With DFT-r2SCAN, we obtain for CaRu2GeC (100) (Cmcm) (outermost layer CaRu2GeC, subsurface CaRu2GeC) an isotropic surface stress f (tensile positive) of 1.0 N/m.
With DFT-r2SCAN, we obtain for ullmannite-type PdSbS (110) (outermost layer S, subsurface Pd2SbS) an isotropic surface stress f (tensile positive) of 0.7 N/m.
Calculations on V2Pd3 (103) (I4/mmm) (outermost layer Pd, subsurface V, Pd and V) with DFT-r2SCAN yield an isotropic surface stress f (tensile positive) of 0.9 N/m.
Calculations on the (100) facet of lithium thiocyanate (LiSCN) (Pnma) (outermost layer S, subsurface C) with DFT-r2SCAN yield an isotropic surface stress f (tensile positive) of 0.5 N/m.
With r2SCAN+rVV10, we obtain for pyrite-type manganese ditelluride (100) (Pa-3) (outermost layer half a layer of Mn, subsurface Te) an isotropic surface stress f (tensile positive) of -0.1 N/m.
With DFT-r2SCAN, we obtain for the (100) surface of Ta3As (C2/c) (ending in Ta over Ta and Ta) an isotropic surface stress f (tensile positive) of -0.2 N/m.
With r2SCAN+rVV10, we obtain for the (20-1) surface of CaSb2F8 (C2/m) (ending in F over F and 2 F) an isotropic surface stress f (tensile positive) of 0.2 N/m.
Calculations on Sc4AsS2 (100) (Cmcm) (outermost layer Sc4AsS2, subsurface Sc4AsS2) with DFT-r2SCAN yield an isotropic surface stress f (tensile positive) of 0.8 N/m.
Calculations on β-zinc diphosphide (100) (P2_1/c) (outermost layer Zn, subsurface P) with DFT-r2SCAN yield an isotropic surface stress f (tensile positive) of -0.1 N/m.
With DFT-r2SCAN, we obtain for TiWCu (100) (P4/nmm) (outermost layer half a layer of TiWCu, subsurface TiWCu) an isotropic surface stress f (tensile positive) of 2.5 N/m.
Calculations on Sc3ZrO6 (001) (P2_1/m) (outermost layer O, subsurface ScO) with DFT-r2SCAN yield an isotropic surface stress f (tensile positive) of -0.5 N/m.
Calculations on Mg4PdAu3 (01-18) (R-3m) (outermost layer Mg4PdAu3, subsurface Mg4PdAu3) with DFT-r2SCAN yield an isotropic surface stress f (tensile positive) of 1.4 N/m.
With DFT-r2SCAN, we obtain for Sr3Sn2O7 (001) (I4/mmm) (outermost layer O, subsurface Sr) an isotropic surface stress f (tensile positive) of 1.3 N/m.
Calculations on ZrCuGeP (100) (P4/nmm) (outermost layer ZrCuGeP, subsurface ZrCuGeP) with DFT-r2SCAN yield an isotropic surface stress f (tensile positive) of 0.8 N/m.
Calculations on La3Pd4Zn4 (001) (Immm) (outermost layer Pd, subsurface 2 Zn) with DFT-r2SCAN yield an isotropic surface stress f (tensile positive) of -0.1 N/m.
Calculations on the (001) surface of TaVO4 (C2/m) (ending in 2 O over VO) with r2SCAN+U yield an isotropic surface stress f (tensile positive) of 4.0 N/m.